Compound	Symmetry	Functional	κ-weighted median phonon MFP (r2SCAN, BTE, 300 K) [nm]	4ph scattering rate Γ_4ph normalised by the total rate for heat-carrying modes at 300 K (BTE with r2SCAN force constants) [%]
Pt1 Se1 Y2	Cmcm	DFT-r2SCAN	14.2	9.4